Crystal  Space group  System  Functional  Remark  Result
D019 Co3Pt  -  dilute limit of Sn doping  r2SCAN  it replaces Pt; with a chemical potential of -0.47 eV for the replaced atom  enthalpy of dissolution of the solute from its elemental form 0.71 eV
ScMnSi2  Pbam  dilute limit of P doping  r2SCAN  it replaces Si; with a chemical potential of -0.14 eV for the replaced atom  enthalpy of dissolution of the solute from its elemental form -1.15 eV
alpha-titanium  -  dilute limit of Cr doping  r2SCAN  it replaces Ti  enthalpy of dissolution of the solute from its elemental form 0.60 eV; solution energy at the solubility limit 0.60 eV; volume change -2.0 Å³ per solute atom; magnetic moment of the solute atom 3.2 μB
VNiP  Pnma  dilute limit of Al doping  r2SCAN  it replaces P; with a chemical potential of -1.81 eV for the replaced atom  enthalpy of dissolution of the solute from its elemental form -0.20 eV
NiPdGe  P4/nmm  dilute limit of Ir doping  r2SCAN  it replaces Pd; with a chemical potential of -0.78 eV for the replaced atom  enthalpy of dissolution of the solute from its elemental form -0.38 eV
α-diplatinum silicide  -  dilute limit of As doping  r2SCAN  it replaces Si; with a chemical potential of -1.88 eV for the replaced atom  enthalpy of dissolution of the solute from its elemental form 0.17 eV
La3TiBi5  P63/mcm  dilute Pt solute  r²SCAN+rVV10  it replaces Bi; with a chemical potential of -0.22 eV for the replaced atom  enthalpy of dissolution of the solute from its elemental form 0.01 eV
CoNiSi4  P4/mmm  dilute B atom occupying a Si lattice site  r2SCAN  with a chemical potential of -0.32 eV for the replaced atom  enthalpy of dissolution of the solute from its elemental form 1.57 eV
epsilon-tantalum nitride  P-62m  dilute Ba atom occupying a Ta lattice site  r2SCAN  with a chemical potential of -1.69 eV for the replaced atom  enthalpy of dissolution of the solute from its elemental form 3.81 eV
L10 iron platinum  -  dilute limit of Zr doping  r2SCAN  it replaces Fe; with a chemical potential of -0.43 eV for the replaced atom  enthalpy of dissolution of the solute from its elemental form -2.05 eV
ZrSiSe (zirconium silicon selenide)  P4/nmm  dilute limit of Ga doping  r2SCAN  it replaces Si; with a chemical potential of -0.46 eV for the replaced atom  enthalpy of dissolution of the solute from its elemental form -0.17 eV
1T-hafnium ditelluride  -  dilute limit of Sn doping  r²SCAN+rVV10  it replaces Hf; with a chemical potential of -2.89 eV for the replaced atom  enthalpy of dissolution of the solute from its elemental form -0.02 eV